Calculated properties

crystal  symmetry  case  functional  remark  result
IrZn<sub>2</sub>Ga intermetallic  P6<sub>3</sub>/mmc  -  r²SCAN  -  ε″ (interband, 3 eV) 11; ε″ (interband, 5 eV) 6.7
ordered GeTe<sub>0.8</sub>S<sub>0.2</sub>  Imm2  -  r2SCAN+rVV10 and r2SCAN  -  mean optical dielectric constant 38.52
strontium vanadium oxide SrV<sub>4</sub>O<sub>10</sub>  P-1  neutral point defect v<sub>Sr</sub>, in the strontium-rich limit  r2SCAN+U  -  total moment difference (final − initial) -2 Bohr magnetons
BaYGaTaN3  P21/m  -  r²SCAN  -  E<sub>surf</sub> for the lowest-energy termination of the most easily formed face 0.44 J m-2
Ga (gallium)  Cmcm  -  r²SCAN  -  C11 99.4 GPa; C12 46.8 GPa; C13 44.8 GPa; C22 102 GPa; C23 48.3 GPa; C33 81.0 GPa
Sr<sub>2</sub>CaSbBr<sub>3</sub>  P4/mmm  -  PBEsol+D3  -  reciprocal of the direction-averaged inverse hole effective mass 0.270 m_e; Voigt–Reuss–Hill shear modulus 18.75 GPa; Hill-averaged Young's modulus 47.00 GPa; elastic stiffness constant C<sub>11</sub> 78.84 GPa; elastic stiffness constant C<sub>12</sub> 5.24 GPa; elastic stiffness constant C<sub>13</sub> 6.86 GPa
Te<sub>7</sub>Se<sub>2</sub>  P2/c  -  r²SCAN  -  shear modulus 7 GPa; Young's modulus E 16 GPa
FeSi<sub>23</sub>O<sub>47</sub>F  P1  -  r²SCAN  -  mass density 2.65 g/cm^3; decomposition energy ΔE<sub>d</sub> (compound minus competing phases) 22 meV per atom; E<sub>coh</sub> per atom 6.38 eV per atom
Ti<sub>4</sub>Si<sub>3</sub>Pt  Cmmm  -  PBEsol  doubtful: it relaxed to a cell whose proportions differ from the given one's by over 8%  bulk modulus 170 GPa
Ti<sub>10</sub>AuSn<sub>6</sub> intermetallic  P-31m  -  r²SCAN  -  intraband plasma frequency 1.88 eV; root-mean-square Fermi velocity 2.20 ×10⁵ m/s; ρλ 32.8 ×10⁻¹⁶ Ω m²; ω<sub>p</sub>,min 1.87 eV; max. plasma freq. 1.88 eV; figure of merit ρλ along the optimal transport axis 32.1 ×10⁻¹⁶ Ω m²
Y3MnO7  C2221  -  r2SCAN+U  -  site-resolved magnetic moment (Mn) 2.61 Bohr magnetons
CsNaAg2Se2  P-3m1  -  r2SCAN+rVV10  -  m<sub>e</sub>* (DOS) 0.13 m_e; effective density of states at the conduction band edge at 300 K 1.1e+18 cm⁻³; energy difference between the first and second conduction bands 0.83 eV; hole effective mass m<sub>h</sub>* 0.47 m_e; hole DOS mass m<sub>dh</sub> 1.2 m_e; effective density of states at the valence band edge at 300 K 3.2e+19 cm⁻³
KZn2O2  I4/mmm, No. 139  -  r2SCAN, for the best-conducting or the mean polarisation  -  photon energy at which the imaginary part of the interband dielectric function reaches 1 (highest-conductivity polarization or polarization average) 4.55 eV; energy of the lowest-lying plasmon mode for the most conducting or the mean polarization 2.04 eV
VF4  C2/m  -  HSE06  -  theoretical band gap 4.1 eV
ordered AlP<sub>0.25</sub>As<sub>0.5</sub>Sb<sub>0.25</sub>  I-42m  -  SG4  -  conduction-band effective mass 0.23 m_e
junction between In<sub>0.125</sub>Al<sub>0.6875</sub>Ga<sub>0.1875</sub>N and GaN, (10−10) orientation, at the in-plane lattice constant of ZnO  -  -  HSE06 with spin–orbit coupling  -  conduction band offset ΔE<sub>c</sub> (positive if lower in In<sub>0.125</sub>Al<sub>0.6875</sub>Ga<sub>0.1875</sub>N) -0.292 eV; theoretical E<sub>g</sub>(GaN) 3.047 eV
strontium tin phosphide Sr<sub>14</sub>Sn<sub>3</sub>P<sub>12</sub>  R3  -  r2SCAN+rVV10 shifted to the HSE06 gap  -  theoretical optical absorption onset relative to E<sub>g</sub> 0.02 eV; absorption threshold for vertical transitions at α = 10 μm⁻¹ 2.24 eV; direct-transition absorption coefficient α(589 nm) 8.1 per μm; ideal PCE at 0.5 μm absorber thickness (direct transitions only) 27.9 %
Zr<sub>2</sub>CuAl<sub>4</sub> intermetallic  Cmcm  -  r²SCAN  -  CIE L* 77; a* value -2; colour coordinate b* 3; CIE 1976 a,b chroma 4
Zr<sub>2</sub>TiIn<sub>3</sub> intermetallic  Cmmm  -  r²SCAN  -  E<sub>f</sub> -0.4 eV per atom
ScZnAl<sub>2</sub> intermetallic  Ama2  -  r²SCAN  -  reflectivity for light of wavelength 450 nm 54 %; reflectivity for light of wavelength 550 nm 58 %; reflectivity for light of wavelength 633 nm 60 %; reflectivity for light of wavelength 650 nm 59 %
Y<sub>3</sub>Ge<sub>6</sub>N<sub>11</sub>  P4bm  -  r²SCAN  -  NLO coefficient d<sub>powder</sub> 4.40 pm/V; maximum SHG coefficient d for parallel pump and harmonic polarizations 6.01 pm/V; Miller's ratio 0.053 pm/V
InRuO4  P2/c  -  r²SCAN  -  closest Ru–O contact distance 1.88 Å; closest In–O contact distance 2.13 Å
RuCuAl<sub>2</sub> intermetallic  P4/mmm  (103) facet  r²SCAN  -  surface energy 2.0 J m-2
a-La<sub>0.46</sub>Si<sub>0.39</sub>Ta<sub>0.15</sub>O<sub>x</sub>N<sub>y</sub> (N/(N+O) = 0.39)  -  -  HSE06  a learned potential made the glass  theoretical E<sub>g</sub> (with band tails) 3.827 eV